First-principles data

orthorhombic Cr₃Al₂B₂ [Cmmm, No. 65] / optPBE-vdW (remark: not the ground state; doubtful: it includes the strain energy of another functional's geometry) / E_form -0.3 eV per atom
orthorhombic FeIr₃ [Imm2, No. 44] / r2SCAN meta-GGA / 44 component of the elastic stiffness tensor in Voigt notation 137 GPa / 55 component of the elastic stiffness tensor in Voigt notation 169 GPa / 66 component of the elastic stiffness tensor in Voigt notation 115 GPa
orthorhombic Al₂SnS₄ [Cccm, No. 66] / r2SCAN shifted to the HSE06 gap / refractive index along the a axis at 589 nm 2.66 / refractive index n along [010] at λ = 589 nm 2.86 / refractive index for 589 nm light polarised parallel to the c-axis 2.78
cubic NaSrHfSbO₆ [F-43m, No. 216] / r2SCAN meta-GGA / bulk modulus B0 179 GPa